Computed values

According to DFT (r2SCAN), InPt12Mn3 (space group P4/mmm, No. 123) has a bare plasma frequency ωpl of 4.26 eV, a Fermi-surface rms average of vF of 3.74 ×10⁵ m/s, a λ × ρ0 of 11.3 ×10⁻¹⁶ Ω m², a plasma frequency along the direction where it is lowest of 3.71 eV, a maximum plasma frequency of 4.51 eV and a product of resistivity and electron mean free path along the most favourable axis of 10.4 ×10⁻¹⁶ Ω m².